- SrCrF4 in I4/mcm: HSE06 (remark: the magnetic order is undecided) net moment 4.00 μB/formula unit
- Ni₈AuFe₃ in Pmmm, #47: PBE (remark: doubtful; another spin order may be lower) net moment 13.81 μB/formula unit